## CmBO₃ [Pnma, orthorhombic]
r2SCAN results
calculated SOC-corrected band gap: 3.39 eV

## RuRh₂Pt₃ intermetallic [P2₁/m, monoclinic]
r2SCAN results
calculated SOC-corrected band gap: 0.00 eV

## Zr₄RuIr₃ intermetallic [I4/mmm, tetragonal]
r2SCAN results
calculated SOC-corrected band gap: 0.00 eV

## Zn20Al19Sb3As20S18 [Cm]
r2SCANh results
calculated SOC-corrected band gap: 1.36 eV
density: 4.06 g/cm³
signed distance to the hull of all other phases (positive above): 45 meV atom⁻¹